Computed values

compound, symmetry, functional, heat capacity at constant volume (50 K) [J/(mol K)], heat capacity at constant volume (100 K) [J/(mol K)], heat capacity at constant volume (200 K) [J/(mol K)], heat capacity at constant volume (298 K) [J/(mol K)], heat capacity at constant volume (600 K) [J/(mol K)], heat capacity at constant volume (1000 K) [J/(mol K)]
Cu(O2)F, C2221, r²SCAN+rVV10, 12.0, 32.4, 60.8, 75.2, 91.2, 96.4
ZnPdPt2O6, Cmmm, r2SCAN, 28, 73, 139, 181, 228, 241
Sr2CuO2Cl, R-3m, r2SCAN, 42.0, 82.2, 116.4, 130.8, 144.0, 147.6
Ca2Co(BO3)2, C2/m, r²SCAN+U, 24, 80, 150, 186, 238, 258
Mg30ZnFeO32, P4/mmm, r²SCAN+U, 32, 275, 870, 1184, 1472, 1549
Cs2WS4, Pnma, r²SCAN+rVV10, 81.9, 118.3, 147.7, 159.6, 170.1, 172.9
Ho2O2S, P-3m1, r2SCAN, 20.5, 51.5, 88.5, 105.0, 119.0, 122.5
Na3WO4F, Pnma, r2SCAN, 43.2, 99.9, 157.5, 181.8, 209.7, 218.7
MgMo2O5, Cmcm, r²SCAN+U, 16.8, 55.2, 117.6, 150.4, 184.0, 193.6
Cs2GeSe4, C2/m, r²SCAN+rVV10, 95.9, 135.1, 161.0, 168.0, 172.9, 174.3
NbV3O8, Cm, r²SCAN+U, 22, 78, 170, 221, 274, 289
Cd3SeS2, Fdd2, r²SCAN+rVV10, 57.0, 97.2, 130.8, 140.4, 147.0, 148.8